| Compound | Space group | Method | Plasma energy in r2SCAN [eV] | Resistivity at 300 K of a square wire 8 nm wide in r2SCAN [μΩ cm] | Phonon-limited resistivity at 77 K by Ziman's formula in r2SCAN [μΩ cm] | Drude lifetime of the electrons at 300 K [fs] | Rise of the phonon-limited resistivity with temperature at 300 K in r2SCAN [% per K] | Ratio of the highest to the lowest resistivity by direction in r2SCAN |
|---|---|---|---|---|---|---|---|---|
| LiPd6Te | I4/mmm | DFT-r2SCAN | 4.58 | 29.6 | 2.23 | 19.51 | 0.351 | 1.18 |